Q: What does r2SCAN give for Cs2SbCl6 in P4/mmm?
A: The density ρ is 3.43 g/cm3, the signed distance to the hull of all other phases (positive above) is -19 meV per atom, the cohesive energy is 2.92 eV per atom and the electronic density of states at the Fermi level N(EF) is 0.32 per eV per atom.

Q: What does r2SCAN give for rock-salt ScAs in Fm-3m?
A: The phonon-limited resistivity at room temperature along the most conductive direction (r2SCAN) is 18.05 μΩ·cm, the maximum-to-minimum directional resistivity ratio from the r²SCAN functional is 1, the ρph(77 K) from Ziman's formula with r2SCAN is 1.78 μΩ·cm, the temperature coefficient of the phonon-limited resistivity at room temperature in r2SCAN is 0.39 % per K, the τ_Drude (300 K, r2SCAN) is 40.2 fs and the plasma energy ħω_p (r2SCAN) is 2.59 eV.